{"formula": "CaLiN", "sg": "Pnma", "xc": "r2SCAN+rVV10", "unit cell volume [Å³]": 168.4, "number of formula units Z": 4}
{"formula": "TlRb3Cl4", "sg": "I4/mmm", "xc": "PET-OMat-S (machine-learned potential)", "unit cell volume [Å³]": 588.0, "number of atoms in the cell": 16}
{"formula": "Zn3Ni2Y", "sg": "P6/mmm", "xc": "PBEsol", "unit cell volume (Z = 1) [Å³]": 88.62, "volume per atom [Å³]": 14.77}
{"formula": "fergusonite TaLuO4", "sg": "C2/c", "xc": "HSE06", "unit cell volume (Z = 4) [Å³]": 286.9, "volume per atom [Å³]": 11.95}